{"compound": "Cu4ScTe4", "space_group": "I-42m", "method": "r²SCAN", "formation energy [eV per atom]": -0.4}
{"compound": "BeMg4Se5", "space_group": "#82", "method": "r²SCAN", "formation energy [eV per atom]": -1.3}